{"formula": "NPd2Ti4", "sg": "Fd-3m", "xc": "r2SCAN", "mean Ti Bader volume [Å³]": 10.5, "mean Pd Bader volume [Å³]": 22.4, "mean N Bader volume [Å³]": 12.1}
{"formula": "PtCu2Zn5", "sg": "I4/mmm", "xc": "r2SCAN", "mean Pt Bader volume [Å³]": 20.2, "mean Cu Bader volume [Å³]": 12.7, "mean Zn Bader volume [Å³]": 12.0}
{"formula": "CoO7P2", "sg": "P-1", "xc": "r2SCAN+U", "mean P Bader volume [Å³]": 2.8}
{"formula": "Br4I2PuTl2", "sg": "C2/m", "xc": "r2SCAN+U", "mean Tl Bader volume [Å³]": 35.1, "mean Pu Bader volume [Å³]": 19.8, "mean I Bader volume [Å³]": 49.3, "mean Br Bader volume [Å³]": 39.4}
{"formula": "Zr4InGaC2", "sg": "P-6m2", "xc": "r2SCAN", "mean Zr Bader volume [Å³]": 14.3, "mean In Bader volume [Å³]": 29.1, "mean Ga Bader volume [Å³]": 25.5, "mean C Bader volume [Å³]": 14.8}
{"formula": "RbKNbF6", "sg": "P-31c", "xc": "r2SCAN", "mean Rb Bader volume [Å³]": 27.4, "mean K Bader volume [Å³]": 20.5, "mean Nb Bader volume [Å³]": 10.9, "mean F Bader volume [Å³]": 18.1}
{"formula": "SrPd11Si", "sg": "C2/m", "xc": "r2SCAN", "mean Sr Bader volume [Å³]": 17.3, "mean Pd Bader volume [Å³]": 16.9, "mean Si Bader volume [Å³]": 10.7}
{"formula": "La2CF2", "sg": "P-3m1", "xc": "r2SCAN", "mean La Bader volume [Å³]": 20.6, "mean C Bader volume [Å³]": 21.7, "mean F Bader volume [Å³]": 14.2}